First-principles data

We ran PBEsol on GaBiSe₄ (Cmmm) and found that its lowest optical phonon frequency at Γ (imaginary shown as negative) is -73.54 cm-1.
When Mg₃Ta₂O₈ (Cmce) is calculated with r2SCAN, the hole effective mass along b is 4.8 mₑ, the hole effective mass along the a axis is 6.5 mₑ and the m*_h,∥c is 8.0 mₑ.
When Ba6Mg23 (Fm-3m) is calculated with r2SCAN, the rms atomic displacement of barium per Cartesian direction at 0 K is 0.045 Å and the rms atomic displacement of magnesium per Cartesian direction at 0 K is 0.068 Å.
We ran PBEsol on FeSi-type CrGe and found that its lowest optical phonon frequency at Γ (imaginary shown as negative) is 134.5 cm-1.